First-principles data

Within DFT (r2SCAN), Pt<sub>3</sub>PdCa<sub>4</sub> (P4/mmm, No. 123) is found to have a ΔE<sub>hull</sub> of 34 meV per atom, a crystal binding energy relative to isolated atoms of 4.56 eV per atom, a density of states at the Fermi level of 0.20 per eV per atom, a bare Sommerfeld coefficient of 3.84 mJ/(mol K²), a D<sub>calc</sub> of 8.45 g/cm^3 and a formation enthalpy with spin-orbit coupling of -0.819 eV per atom. Within r2SCAN+rVV10, AlGaCaSe<sub>4</sub> (P4/nbm, No. 125) is found to have a vibrational entropy S<sub>vib</sub> at T = 50 K of 30.1 J/(mol K), a vibrational entropy S<sub>vib</sub> at T = 100 K of 88.2 J/(mol K), a vibrational entropy S<sub>vib</sub> at T = 200 K of 180.6 J/(mol K), a vibrational entropy S<sub>vib</sub> at T = 298 K of 243.6 J/(mol K), a vibrational entropy S<sub>vib</sub> at T = 600 K of 361.2 J/(mol K) and a vibrational entropy S<sub>vib</sub> at T = 1000 K of 449.4 J/(mol K).